Simulation summary

Crystal, Symmetry, Method, Result
CaN2Zr, "R-3m, #166", r²SCAN, density 4.98 g/cm³; energy above competing phases -159 meV/atom; cohesive energy 6.10 eV/atom
Bi2Te2Se(0001)/CuPN2(100) interface, -, r2SCAN+rVV10, shortest distance across 2.58 Å
In2KSb2, "P6_3/mmc, #194", r2SCAN+rVV10, shear modulus 12 GPa; Young's modulus 32 GPa
Fe2Se2Tl, "Cmcm, #63", HSE, calculated least direct gap 1.04 eV